First-principles data

Crystal	Space group	Case	Functional	Result
Fe$_{2}$Co	No. 139	neutral cobalt vacancy defect, supercell size: 27 atoms	LDA	D(E) averaged from about 0.4 eV below to about 0.4 eV above E$_{F}$ 0.888 states/eV per atom; spin polarization P close to the Fermi level -46.14 %; net spin magnetic moment per cell 60.28 μ_B; max. atomic spin moment m$_{s}$ 2.603 μ_B
Sr$_{2}$Pt$_{4}$AlGe$_{3}$	No. 115	silicon replacing germanium (4-fold site), substituted fraction x = 1/12	HSE12	D(E) averaged from about 0.4 eV below to about 0.4 eV above E$_{F}$ 0.405 states/eV per atom